compound	symmetry	system	experimental value	theory	remark	result
orthorhombic sodium thallium chromium fluoride Na₂TlCrF₈	#65	-	-	r2SCAN+U shifted to the HSE06 gap	-	refractive index at 589 nm (along a) 1.56; refractive index at 589 nm (along b) 1.46; refractive index at 589 nm (along c) 1.56
amorphous Ge79Bi21 oxide	-	-	-	r2SCAN with HSE06's shift	a learned potential made the glass	theoretical Tauc gap 4.551 eV; refractive index at 633 nm 1.807
Ag2CuAuGa8	I4/mmm	-	-	PBEsol	-	theoretical band gap 0.00 eV
(112̄0) rhombohedral CsLaSTe surface	#160	8.9 Å thick layer	-	r²SCAN	-	theoretical smallest direct gap 2.303 eV
delafossite YCuO₂	#166	-	YCuO2 (phase not stated): optical gap = 3.5 eV	TASK	-	theoretical band gap 3.51 eV
hexagonal Y₅Ge₃C	#193	-	-	r²SCAN	-	mean Bader basin volume (Y) 16.3 Å³; mean Bader basin volume (Ge) 34.3 Å³; mean Bader basin volume (C) 18.5 Å³
tetragonal NiCu₃Zn₄ intermetallic	#123	-	-	r²SCAN	-	resistivity times mean free path along worst axis 8.76 ×10⁻¹⁶ Ω m²; spin polarisation of current 7 %
CsCl-type RhIn	#221	(110) plane strained biaxially by +1.6%, remaining dimensions unchanged	-	r²SCAN	-	mean distance to the nearest neighbour 2.790 Å; shortest distance from Rh to its first shell of neighbours 2.790 Å; longest distance from Rh to its first shell of neighbours 2.819 Å